Computed values

Ti5ZrBSb2 (Amm2, No. 38) | r²SCAN | theoretical band gap Eg 0.00 eV
IrMg4 (I4/m, No. 87) | r²SCAN | theoretical band gap Eg 0.00 eV
monoclinic double perovskite NbInSr2O6 | HSE | theoretical band gap Eg 5.28 eV
CuCoLu2O6 (R-3, No. 148), keeping the La2CoCuO6 lattice | GGA-PBEsol (remark: doubtful: the gap is so narrow that the bands may be crossed or inverted) | theoretical band gap Eg 0.05 eV